Simulation summary

We ran r2SCAN meta-GGA on Ba2Ir3Al9 (Cmcm) and found that its shortest Ir–Al bond length is 2.57 Å and its shortest Ba–Al bond length is 3.16 Å.
When ordered Hg0.5Zn0.5S0.5Se0.5 (No. 186) is calculated with HSE06 hybrid DFT, the calculated lowest direct bandgap is 1.274 eV.
We ran DD-RSH-CAM on N vacancy in Sm2O2(CN2) (P-3m1) (remark: further charges may be stable; 4f levels left out) and found that its (2-/3-) defect level above the top of the valence band is 5.67 eV and its (2-/3-) defect level below the bottom of the conduction band is 0.43 eV.
We ran r²SCAN+rVV10 on GdBiI6 (C2) and found that its m*_DOS (electrons) is 31 m0, its Nc at 300 K is 4.4e+21 cm^-3, its separation between the lowest conduction band and the next one of the same spin is 0.00 eV, its E_CBM(opposite spin) − E_CBM is 0.47 eV, its effective mass of a hole (m*h) is 1.7 m0 and its in-plane effective mass of holes is 1.8 m0.
We ran r2SCAN meta-GGA on SrSbO2Br (No. 63) and found that its enthalpy of formation is -2.21 eV atom⁻¹.
When MgCdTeSe (R3m) is calculated with HSE06 with spin–orbit coupling, the thermoelectric power of the undoped crystal parallel to the a axis at 900 K is -205 uV/K and the Seebeck coefficient Sc of the undoped material at 900 K is -950 uV/K.
When a dilute Si solute in WCoP (Pnma) is calculated with r2SCAN meta-GGA (remark: it replaces P), the enthalpy of solution at saturation is 0.27 eV and the ΔV on adding the solute is 1.0 Å³ per solute atom.
When La3Au2Zn3 (No. 63) is calculated with r2SCAN meta-GGA, the DOS at the Fermi level (SOC included) is 0.79 per eV per atom.
When KAuSe2 (No. 127) is calculated with r2SCAN meta-GGA, the r2SCAN phonon thermal conductivity in the a direction at 300 K from Boltzmann transport theory is 0.63 W/mK, the component of the lattice thermal conductivity tensor along b at 300 K (DFT-r2SCAN, BTE) is 0.63 W/mK, the lattice contribution to the c-axis thermal conductivity at 300 K from Boltzmann transport theory at the r2SCAN level is 6.92 W/mK, the mean free path above which phonons carry half of the heat at 300 K (Boltzmann transport, r²SCAN) is 18.4 nm, the isotope-pure κph at T = 300 K, averaged over directions (BTE, r2SCAN) is 2.75 W/mK and the four-phonon contribution to the total scattering rate of heat-carrying phonons at 300 K (BTE, r2SCAN) is 15.2 %.
We ran r²SCANh on lutetium tungstate (No. 32) and found that its enthalpy of formation is -2.80 eV atom⁻¹.
When WNiPt3 (No. 8) is calculated with EAM (force field), the Debye characteristic temperature from elastic data is 214.7 K.
When BaPdS2 (010) [Cmcm] on Lu2O3 (110) [Ia-3] is calculated with r²SCAN+rVV10 with HSE06 band edges, the barrier height for holes going from BaPdS2 to Lu2O3 is 1.83 eV and the barrier height for electrons going from Lu2O3 to BaPdS2 is -2.68 eV.
When Ti6CO2 (No. 58) is calculated with r2SCAN meta-GGA, the titanium 3d density of states at the Fermi energy per eV per titanium atom is 0.93, the carbon 2p density of states at the Fermi energy per eV per carbon atom is 0.17 and the oxygen 2p density of states at the Fermi energy per eV per oxygen atom is 0.065.
When Cu vacancy in Cu4Zr7S16 (R3m) (site 3a at 0 0 0.12, in the growth that favours it most) is calculated with r²SCAN with HSE06 band edges (remark: further charges may be stable), the formation energy E_f of the defect with charge 0 for a Fermi level at the top of the valence band is 1.08 eV and the formation energy E_f of the defect with charge -1 for a Fermi level at the top of the valence band is 1.10 eV.
When a fluorine-on-oxygen substitution (FO) in K2Cd(SeO3)2 (No. 166) is calculated with r²SCAN with HSE06 band edges, the ZPL energy for electron capture by the +1 charge state is 3.01 eV, the lattice reorganization energy λ (e⁻ capture, initial q = +1) is 1.96 eV, the mean phonon energy ħω for electron capture at q = +1 is 55 meV, the lower-bound Huang-Rhys factor for capture of an electron by the defect with charge +1 is 35.6, the classical CC-diagram barrier to nonradiative electron trapping by a defect of charge +1 is 0.14 eV and the photoluminescence peak energy for radiative recombination of a conduction-band electron with the defect in charge state +1 is 1.05 eV.
When Pd8Si2S (C2/m) is calculated with r2SCAN meta-GGA, the spectral extent of optical hyperbolicity is 0.00 eV and the ⟨ε2^inter⟩ (800–2500 nm) is 32.
We ran r²SCANh on perovskite terbium scandate and found that its enthalpy of formation is -3.89 eV atom⁻¹.
We ran r²SCAN+U on β-RbMnCl3·2H2O and found that its electron effective mass at 17° from the a axis is 0.45 m0, its me* (12° from [1−11]) is 0.50 m0 and its me* (18° from [111]) is 0.53 m0.
We ran HSE06 with r²SCAN's spin-orbit shift on phosphorene on GeSe and found that its calculated band gap Eg of GeSe is 1.82 eV and its calculated band gap Eg of phosphorene is 1.55 eV.
When C9H7ClF3NO4S (No. 2) is calculated with r²SCAN+rVV10, the single-crystal elastic constant C44 is 9.9 GPa, the single-crystal elastic constant C55 is 6.2 GPa, the single-crystal elastic constant C66 is 6.9 GPa, the single-crystal elastic constant C14 is 4.9 GPa, the single-crystal elastic constant C15 is 2.1 GPa and the single-crystal elastic constant C16 is 4.1 GPa.
We ran HSE06 hybrid DFT on C26H20MnN10O4S2 (No. 2) and found that its calculated Eg (direct) is 2.13 eV.
When sodium hexafluoroplatinate(IV) (No. 150) is calculated with r2SCAN meta-GGA, the E_hull is 0.0 meV per atom, the crystal binding energy relative to isolated atoms is 3.76 eV atom⁻¹, the calculated density is 4.62 g/cc and the formation energy with SOC is -2.322 eV atom⁻¹.
When BaPb4Se5 (I4/m) is calculated with r²SCAN+rVV10, the bulk modulus B is 49 GPa.
We ran r²SCAN+SOC on Ga3AlP3N (Pmm2) and found that its enthalpy of formation is -0.54 eV atom⁻¹.